First-principles data

formula	space group	theory	resistivity times mean free path along worst axis [×10⁻¹⁶ Ω m²]
tetragonal MgYGe	I4/mmm, #139	DFT-r2SCAN	49.5